Compound; Space group; Method; Remark; Result
CrCo₈; No. 139; r2SCAN; doubtful: the cell isn't fully relaxed; "unit cell volume 196.4 Å³; number of formula units Z 2"
CoMn; No. 166; PBEsol; doubtful; volume of the conventional unit cell (hexagonal axes, Z = 3) 60.97 Å³
HfRhSn; No. 189; r2SCAN; -; "volume of the unit cell 169.6 Å³; number of atoms in the cell 9"
ZrSe₂Br₂; No. 2; rVV10; -; "volume of the conventional unit cell (Z = 2) 282.6 Å³; volume per atom 28.26 Å³"
RbSr₂PuO₅; No. 71; r2SCAN+U; -; volume of the conventional unit cell (Z = 2) 320.9 Å³
Th₂Zn₁₇; No. 166; MACE-MPA-0 (machine-learned potential); -; "cell volume (hexagonal axes) 944.6 Å³; number of atoms in the cell 57; volume per atom 16.57 Å³"
Li2FeCr3O8; Cc; PBE+U; -; "cell volume 568.4 Å³; number of atoms in the cell 56"
ordered In₃Se₀.₅S₀.₅; No. 10; HSE06; -; "volume of the conventional unit cell 210.8 Å³; number of atoms in the cell 8"